DFT results

r²SCAN+U and HSE06 run on monoclinic LiO7P2Ti (P21) finished: largest shear thickness coupling k2 = 1.1 %, largest clamped film e31f = 0.34 C/m², largest harvesting figure = 2.0 GPa
r²SCAN+rVV10 and r²SCAN run on orthorhombic GeI3Rb (P212121) finished: largest shear thickness coupling k2 = 0.1 %, largest clamped film e31f = 0.11 C/m², largest harvesting figure = 0.03 GPa
r²SCAN run on anhydrite III (CaO4S) (P6422) finished: largest shear thickness coupling k2 = 0.0 %, largest clamped film e31f = 0.03 C/m², largest harvesting figure = 0.02 GPa
r²SCAN run on hexagonal GaInS3 (P61) finished: largest shear thickness coupling k2 = 0.1 %, largest clamped film e31f = 0.06 C/m², largest harvesting figure = 0.04 GPa
r²SCAN and HSE06 run on orthorhombic GeMnN2 finished: largest shear thickness coupling k2 = 2.4 %, largest clamped film e31f = 0.71 C/m², largest harvesting figure = 5.2 GPa
r²SCAN+rVV10 and r²SCAN run on Hg2Cd3SeS4 (I-4m2) finished: largest shear thickness coupling k2 = 5.2 %, largest clamped film e31f = 0.44 C/m², largest harvesting figure = 1.5 GPa
r²SCAN run on CdZnO2 (Pmn21) finished: largest shear thickness coupling k2 = 18.8 %, largest clamped film e31f = 1.28 C/m², largest harvesting figure = 14.8 GPa
r²SCAN run on trigonal O6Ta2Zn (P321) finished: largest shear thickness coupling k2 = 0.5 %, largest clamped film e31f = 0.84 C/m², largest harvesting figure = 3.1 GPa